Computed values

## SrNb2O6 [Pbam], holes
r2SCAN + spin-orbit coupling results
maximum power factor divided by relaxation time at room temperature: 15 ×10¹⁰ W/(m K² s)
maximum power factor divided by relaxation time at 600 K: 32 ×10¹⁰ W/(m K² s)
maximum power factor divided by relaxation time at 900 K: 44 ×10¹⁰ W/(m K² s)

## monoclinic Y2O3 [C2/m], electrons
r2SCAN + spin-orbit coupling results
maximum power factor divided by relaxation time at room temperature: 4.4 ×10¹⁰ W/(m K² s)
maximum power factor divided by relaxation time at 600 K: 12 ×10¹⁰ W/(m K² s)
maximum power factor divided by relaxation time at 900 K: 20 ×10¹⁰ W/(m K² s)

## monazite-type CaSeO4 [P21/c], holes
HSE06 + spin-orbit coupling results
remark: The holes are so heavy that they may hop rather than move in bands, which the calculation assumes
maximum power factor divided by relaxation time at room temperature: 8.5 ×10¹⁰ W/(m K² s)
maximum power factor divided by relaxation time at 600 K: 11 ×10¹⁰ W/(m K² s)
maximum power factor divided by relaxation time at 900 K: 11 ×10¹⁰ W/(m K² s)

## triclinic Bi3TaO7 [P-1], electrons
r2SCAN + spin-orbit coupling results
maximum power factor divided by relaxation time at room temperature: 14 ×10¹⁰ W/(m K² s)
maximum power factor divided by relaxation time at 600 K: 16 ×10¹⁰ W/(m K² s)
maximum power factor divided by relaxation time at 900 K: 14 ×10¹⁰ W/(m K² s)

## monoclinic CaInNbO5 [C2/c], electrons
HSE06 + spin-orbit coupling results
peak τ-scaled power factor σS²/τ at room temperature under the constraint abs(S) ≥ 100 μV K⁻¹: 3.0 ×10¹⁰ W/(m K² s)

## orthorhombic Ga2SeS2 [Imm2], electrons
HSE06 + spin-orbit coupling results
maximum power factor divided by relaxation time at room temperature: 6.1 ×10¹⁰ W/(m K² s)
maximum power factor divided by relaxation time at 600 K: 20 ×10¹⁰ W/(m K² s)
maximum power factor divided by relaxation time at 900 K: 37 ×10¹⁰ W/(m K² s)

## Zr2TiPd4As4 [Pm], electrons
r2SCAN + spin-orbit coupling results
remark: The undoped crystal's own electrons and holes change the coefficient by 10 μV/K or more up to 10²¹ per cm³ at 300 K, up to 10²¹ at 600 K and up to 10²¹ at 900 K, and the second set's often at heavier doping and lower temperature too. Those values, of which some even have their sign reversed, hang on the overlap, and on giving electrons and holes the same relaxation time. r2SCAN can close a real gap. HSE06 gives these bands no gap
maximum power factor divided by relaxation time at room temperature: 0.93 ×10¹⁰ W/(m K² s)
maximum power factor divided by relaxation time at 600 K: 2.0 ×10¹⁰ W/(m K² s)
maximum power factor divided by relaxation time at 900 K: 1.2 ×10¹⁰ W/(m K² s)

## orthorhombic CuSi2P3 [Imm2], holes
HSE06 + spin-orbit coupling results
maximum power factor divided by relaxation time at room temperature: 8.3 ×10¹⁰ W/(m K² s)
maximum power factor divided by relaxation time at 600 K: 22 ×10¹⁰ W/(m K² s)
maximum power factor divided by relaxation time at 900 K: 33 ×10¹⁰ W/(m K² s)

## D022 NbAl3 [I4/mmm], holes
r2SCAN + spin-orbit coupling results
remark: The undoped crystal's own electrons and holes change the coefficient by 10 μV/K or more up to 10²¹ per cm³ at 300 K, up to 10²¹ at 600 K and up to 10²¹ at 900 K, and the second set's often at heavier doping and lower temperature too. Those values hang on the overlap, and on giving electrons and holes the same relaxation time. HSE06 gives these bands no gap
maximum power factor divided by relaxation time at room temperature: 7.1 ×10¹⁰ W/(m K² s)
maximum power factor divided by relaxation time at 600 K: 13 ×10¹⁰ W/(m K² s)
maximum power factor divided by relaxation time at 900 K: 20 ×10¹⁰ W/(m K² s)

## orthorhombic Sr3SeS2 [Immm], holes
HSE06 + spin-orbit coupling results
peak τ-scaled power factor σS²/τ at 600 K under the constraint abs(S) ≥ 100 μV K⁻¹: 22 ×10¹⁰ W/(m K² s)

## tetragonal BiAsO4 [I41/a], electrons
r2SCAN + spin-orbit coupling results
maximum power factor divided by relaxation time at room temperature: 14 ×10¹⁰ W/(m K² s)
maximum power factor divided by relaxation time at 600 K: 33 ×10¹⁰ W/(m K² s)
maximum power factor divided by relaxation time at 900 K: 46 ×10¹⁰ W/(m K² s)

## monoclinic InSiS3 [C2/m], electrons
r2SCAN + spin-orbit coupling results
peak τ-scaled power factor σS²/τ at room temperature under the constraint abs(S) ≥ 100 μV K⁻¹: 8.8 ×10¹⁰ W/(m K² s)

## monoclinic Pb2TeO5 [C2/c], holes
r2SCAN + spin-orbit coupling results
maximum power factor divided by relaxation time at room temperature: 17 ×10¹⁰ W/(m K² s)
maximum power factor divided by relaxation time at 600 K: 35 ×10¹⁰ W/(m K² s)
maximum power factor divided by relaxation time at 900 K: 42 ×10¹⁰ W/(m K² s)

## BaGa2SiS6 [P1], electrons
HSE06 + spin-orbit coupling results
peak τ-scaled power factor σS²/τ at room temperature under the constraint abs(S) ≥ 100 μV K⁻¹: 3.2 ×10¹⁰ W/(m K² s)
peak τ-scaled power factor σS²/τ at 600 K under the constraint abs(S) ≥ 100 μV K⁻¹: 18 ×10¹⁰ W/(m K² s)

## rhombohedral ZrS2 [R-3m], holes
r2SCAN + spin-orbit coupling results
remark: The undoped crystal's own electrons and holes change the coefficient by 10 μV/K or more up to 10¹⁸ per cm³ at 900 K, and the second set's often at heavier doping and lower temperature too. Those values hang on the gap, and on giving electrons and holes the same relaxation time. r2SCAN usually makes a gap too narrow. HSE06 gives these bands a gap of 1.62 eV
maximum power factor divided by relaxation time at room temperature: 12 ×10¹⁰ W/(m K² s)
maximum power factor divided by relaxation time at 600 K: 27 ×10¹⁰ W/(m K² s)
maximum power factor divided by relaxation time at 900 K: 48 ×10¹⁰ W/(m K² s)

## rhombohedral ScIn3S6 [R3], electrons
r2SCAN + spin-orbit coupling results
peak τ-scaled power factor σS²/τ at room temperature under the constraint abs(S) ≥ 100 μV K⁻¹: 4.9 ×10¹⁰ W/(m K² s)
peak τ-scaled power factor σS²/τ at 600 K under the constraint abs(S) ≥ 100 μV K⁻¹: 18 ×10¹⁰ W/(m K² s)

## hexagonal MgMoN2 [P63/mmc], electrons
r2SCAN + spin-orbit coupling results
remark: The undoped crystal's own electrons and holes change the coefficient by 10 μV/K or more up to 10¹⁹ per cm³ at 900 K, and the second set's often at heavier doping and lower temperature too. Those values hang on the gap, and on giving electrons and holes the same relaxation time. r2SCAN usually makes a gap too narrow. HSE06 gives these bands a gap of 1.24 eV
maximum power factor divided by relaxation time at room temperature: 22 ×10¹⁰ W/(m K² s)
maximum power factor divided by relaxation time at 600 K: 42 ×10¹⁰ W/(m K² s)
maximum power factor divided by relaxation time at 900 K: 67 ×10¹⁰ W/(m K² s)

## rhombohedral CoSc7Br12 [R-3], holes
r2SCAN + spin-orbit coupling results
remark: The undoped crystal's own electrons and holes change the coefficient by 10 μV/K or more up to 10¹⁹ per cm³ at 300 K, up to 10²¹ at 600 K and up to 10²¹ at 900 K, and the second set's often at heavier doping and lower temperature too. Those values hang on the gap, and on giving electrons and holes the same relaxation time. r2SCAN usually makes a gap too narrow. HSE06 gives these bands a gap of 0.64 eV
maximum power factor divided by relaxation time at room temperature: 11 ×10¹⁰ W/(m K² s)
maximum power factor divided by relaxation time at 600 K: 10 ×10¹⁰ W/(m K² s)
maximum power factor divided by relaxation time at 900 K: 7.1 ×10¹⁰ W/(m K² s)

## Zr2TiNi3PdAs4 [Pm], holes
HSE06 + spin-orbit coupling results
maximum power factor divided by relaxation time at room temperature: 1.9 ×10¹⁰ W/(m K² s)
maximum power factor divided by relaxation time at 600 K: 3.5 ×10¹⁰ W/(m K² s)
maximum power factor divided by relaxation time at 900 K: 3.1 ×10¹⁰ W/(m K² s)